At the a calculation of effective masses (r²SCAN on HSE06+D3's structure, without spin-orbit coupling) level, Y2Te3 (space group Immm) shows a magnitude of the exchange splitting of the valence band edge of 0.00 eV.